{"formula": "Mn₈VHf₃", "sg": "#156", "xc": "r2SCAN", "shear modulus [GPa]": 92, "Young's modulus [GPa]": 204}
{"formula": "AlGa₂Zn₆", "sg": "#2", "xc": "r2SCAN", "shear modulus [GPa]": 20.7, "Young's modulus [GPa]": 57.1, "Poisson ratio": 0.38, "density [g/cm³]": 6.75, "hydrostatic bulk modulus [GPa]": 75.6, "universal anisotropy index": 6.5}
{"formula": "WTe₃O₁₂", "sg": "#148", "xc": "r2SCAN+rVV10", "shear modulus [GPa]": 115, "Young's modulus [GPa]": 265}
{"formula": "Sn₃PdCa₂", "sg": "#8", "xc": "r2SCAN", "shear modulus [GPa]": 25.4, "Young's modulus [GPa]": 66.4, "Poisson ratio": 0.31, "density [g/cm³]": 5.91, "hydrostatic bulk modulus [GPa]": 56.0, "universal anisotropy index": 0.31}
{"formula": "InAlS2", "sg": "C2/c", "xc": "r2SCAN+rVV10", "shear modulus [GPa]": 13.7, "Young's modulus [GPa]": 35.2, "Poisson ratio": 0.28, "density [g/cm³]": 3.60, "hydrostatic bulk modulus [GPa]": 23.4, "universal anisotropy index": 3.2}
{"formula": "Au₄CuY₅", "sg": "#123", "xc": "r2SCAN", "shear modulus [GPa]": 34.9, "Young's modulus [GPa]": 92.8, "Poisson ratio": 0.33, "density [g/cm³]": 9.51, "hydrostatic bulk modulus [GPa]": 90.1, "universal anisotropy index": 0.00}
{"formula": "half-Heusler BiPdLa", "lab value": "Young's modulus 83 GPa (half-Heusler, polycrystal, PEM)", "xc": "r2SCAN+rVV10", "shear modulus [GPa]": 36, "Young's modulus [GPa]": 95}
{"formula": "Ti12GaAl3", "sg": "Pmmm", "xc": "r2SCAN", "shear modulus [GPa]": 60.0, "Young's modulus [GPa]": 153, "Poisson ratio": 0.27, "density [g/cm³]": 4.52, "hydrostatic bulk modulus [GPa]": 112, "universal anisotropy index": 0.04}
{"formula": "Ir₂W", "sg": "#62", "xc": "r2SCAN", "shear modulus [GPa]": 209, "Young's modulus [GPa]": 527, "Poisson ratio": 0.26, "density [g/cm³]": 21.5, "hydrostatic bulk modulus [GPa]": 369, "universal anisotropy index": 0.03}
{"formula": "AuAs₂F₁₂", "sg": "#2", "xc": "r2SCAN+rVV10", "shear modulus [GPa]": 8.5, "Young's modulus [GPa]": 22.5, "Poisson ratio": 0.32, "density [g/cm³]": 4.90, "hydrostatic bulk modulus [GPa]": 19.4, "universal anisotropy index": 2.3}
{"formula": "Au₂IrMg₄", "sg": "#166", "xc": "r2SCAN", "shear modulus [GPa]": 38.9, "Young's modulus [GPa]": 101, "Poisson ratio": 0.31, "density [g/cm³]": 8.90, "hydrostatic bulk modulus [GPa]": 86.9, "universal anisotropy index": 0.13}
{"formula": "RbMnSe2", "sg": "I-4m2", "xc": "r2SCAN+rVV10", "shear modulus [GPa]": 15.0, "Young's modulus [GPa]": 39.1, "Poisson ratio": 0.30, "density [g/cm³]": 4.47, "hydrostatic bulk modulus [GPa]": 32.6, "universal anisotropy index": 0.96}
{"formula": "Ag4InSn", "sg": "F-43m", "xc": "r2SCAN", "shear modulus [GPa]": 23.3, "Young's modulus [GPa]": 63.6, "Poisson ratio": 0.37, "density [g/cm³]": 9.11, "hydrostatic bulk modulus [GPa]": 78.8, "universal anisotropy index": 0.87}
{"formula": "NbRhSr₂O₆", "sg": "#225", "xc": "r2SCAN", "shear modulus [GPa]": 93.2, "Young's modulus [GPa]": 240, "Poisson ratio": 0.29, "density [g/cm³]": 6.18, "hydrostatic bulk modulus [GPa]": 186, "universal anisotropy index": 0.48}
{"formula": "Ru₇Zr₄Ge₆", "sg": "#229", "xc": "r2SCAN", "shear modulus [GPa]": 116, "Young's modulus [GPa]": 291, "Poisson ratio": 0.26, "density [g/cm³]": 9.30, "hydrostatic bulk modulus [GPa]": 202, "universal anisotropy index": 0.00}
{"formula": "KFeCl3", "sg": "Pnma", "xc": "r2SCAN+U", "shear modulus [GPa]": 14.0, "Young's modulus [GPa]": 35.5, "Poisson ratio": 0.27, "density [g/cm³]": 2.80, "hydrostatic bulk modulus [GPa]": 25.3, "universal anisotropy index": 0.50}